Simulation summary

| compound | symmetry | system | expt. | functional | remark | result |
|---|---|---|---|---|---|---|
| tetragonal barium hexafluorohafnate (BaHfF6) | P4_2/mcm | - | - | r2SCAN meta-GGA | - | net moment 0.00 μB per atom |
| orthorhombic Ba2PbAs2 | Cmc2_1 | - | - | DFT (PBEsol) | - | lowest optical phonon at the zone centre (negative if imaginary) 39.99 cm⁻¹ |
| tetragonal Na2La2Ti3O10 | I4/mmm | - | - | r2SCAN meta-GGA | - | electronic permittivity 4.64; lowest optical vibration 51 cm⁻¹; highest vibration at Γ, with the longitudinal shift 923 cm⁻¹; polar coupling factor 1/ε∞ − 1/ε0 0.207 |
| cubic perovskite cesium strontium chloride | - | - | - | PBE0 | - | volume 36.9 Å³ per atom |
| cubic yttrium monoselenide (YSe) | Fm-3m | lattice fixed to that of YS | - | DFT (PBEsol) | - | mean distance to the nearest neighbour 2.729 Å; mean distance from the Se site to its 6 nearest neighbours 2.729 Å |
| tetragonal Au2Be | I4/mmm | - | - | r2SCAN meta-GGA | - | density 15.55 g/cm³; cohesive energy 3.67 eV/atom; states at Fermi level 0.23 per eV per atom |
| tetragonal K4NaAlS4 | I-4 | - | - | DFT (PBE) | - | net moment 0.00 μB per atom |
| SmInO3 | P63cm | temperature: 300 | - | r2SCAN meta-GGA | - | lattice thermal conductivity in its best direction at 300 K by the Boltzmann equation in r2SCAN 14.02 W/(m K); mean lattice thermal conductivity with one isotope of each element at 300 K by the Boltzmann equation in r2SCAN 14.02 W/(m K); share of the heat-carrying phonons' scattering that is by four-phonon collisions at 300 K by the Boltzmann equation in r2SCAN 3 %; free path beyond which half of the heat is carried at 300 K by the Boltzmann equation in r2SCAN 179.3 nm |
| monoclinic HfZr4V2N7 | Cm | - | - | PET-MAD-S 1.6 (machine-learned potential) | - | bulk modulus 224 GPa |
| molysite (iron trichloride) | - | ultrathin sheet, N = 2 layers | - | DFT-LDA | not the ground state | largest spin moment on one atom 3.800 μB |
| monoclinic MnBrCl | P2_1/c | - | - | r²SCAN+rVV10 | - | exfoliation energy 12.1 meV/Å² |
| β-stannous sulfide | - | - | SnS (Pnma): electron mass 0.45 m_e (density-of-states, approximate); SnS (orthorhombic, Pnma): hole mass 0.95 m_e (density-of-states) | a calculation of effective masses (r²SCAN on HSE06's structure, without spin-orbit coupling) | - | mean hole mass 0.15 mₑ; density-of-states mass of the electrons 0.38 mₑ; electron mass in the lightest direction 0.11 mₑ; electron mass in the heaviest direction 0.77 mₑ; electrons' distance to the next band at their edge 3.37 eV; density-of-states mass of the holes 0.33 mₑ |
| rutile SnO2 | P42/mnm | -4.5% biaxial strain in the (001) plane | unstrained SnO2 (P42/mnm): band gap 3.5 eV (approximate) | GW (G₀W₀@PBE) | - | calculated smallest direct gap 2.841 eV |
| TaWO4 | Cmmm | - | - | DFT-LDA | doubtful: it includes the strain energy of another functional's geometry | energy of formation -2.60 eV per atom |
| Ge3Si | P3m1 | -3% biaxial strain in the (0001) plane | - | Tersoff (force field) | - | energy relative to the unstrained cell 25.01 meV/atom; mean in-plane stress, positive in tension -6.333 GPa |
| tetragonal CuGaBr4 | I-4 | - | - | DFT (PBE) | - | volume 33.5 Å³ per atom |
| D022 niobium trialuminide | - | - | - | r2SCAN meta-GGA | - | lowest optical phonon at the zone centre (negative if imaginary) 174.8 cm⁻¹ |
| Y2ThC3 | P-3m1 | - | - | r2SCAN meta-GGA | - | energy of formation -0.20 eV per atom |
| rhombohedral ZrTaN3 | R3c | - | - | r2SCAN meta-GGA | - | volume 12.1 Å³ per atom |
| trigonal GaAlN2 | P3m1 | +1% (11-20) biaxial strain | - | SevenNet-0 (machine-learned potential) | - | volume 11.3 Å³ per atom |
| KNaB10C2 | P4/nmm | - | - | r2SCAN meta-GGA | - | density 2.36 g/cm³; energy above competing phases 2 meV/atom; cohesive energy 5.84 eV/atom |
| SrMnCu2As2 | P4/nmm | - | - | r2SCAN meta-GGA | - | volume 19.2 Å³ per atom |
| L10 CuNi | - | - | - | r2SCAN meta-GGA | - | volume 10.8 Å³ per atom |
| tetragonal GaBAs2 | P-4m2 | - | - | DFT (PBEsol) | - | lowest optical phonon at the zone centre (negative if imaginary) 105.0 cm⁻¹; lattice thermal conductivity along the c axis at 300 K 39.48 W/(m K) |